DFT results

tetragonal MnAgSeF$_{2}$ (P4/mmm, No. 123) / DFT-r2SCAN (remark: metallic, and in good metals electrons carry most of the heat) / bulk-to-shear modulus ratio: 2.14 / longitudinal speed of sound: 4.57 km/s / S-wave velocity V$_{S}$: 2.45 km/s / mean sound speed: 2.74 km/s / Debye temperature (Θ$_{D}$): 321 K / minimum lattice thermal conductivity: 0.82 W/m·K
Tl2BaMo2O8 (R-3m) / DFT-r2SCAN / bulk-to-shear modulus ratio: 5.26 / longitudinal speed of sound: 2.93 km/s / S-wave velocity V$_{S}$: 1.14 km/s / mean sound speed: 1.29 km/s / Debye temperature (Θ$_{D}$): 147 K / minimum lattice thermal conductivity: 0.42 W/m·K
tetragonal PdFe$_{2}$Hf$_{3}$ (P4/mmm, No. 123) / DFT-r2SCAN (remark: metallic, and in good metals electrons carry most of the heat) / bulk-to-shear modulus ratio: 2.55 / longitudinal speed of sound: 4.30 km/s / S-wave velocity V$_{S}$: 2.18 km/s / mean sound speed: 2.44 km/s / Debye temperature (Θ$_{D}$): 285 K / minimum lattice thermal conductivity: 0.74 W/m·K
orthorhombic InNiMg$_{4}$ (Immm, No. 71) / DFT-r2SCAN (remark: metallic, and in good metals electrons carry most of the heat) / bulk-to-shear modulus ratio: 2.11 / longitudinal speed of sound: 4.62 km/s / S-wave velocity V$_{S}$: 2.49 km/s / mean sound speed: 2.78 km/s / Debye temperature (Θ$_{D}$): 304 K / minimum lattice thermal conductivity: 0.72 W/m·K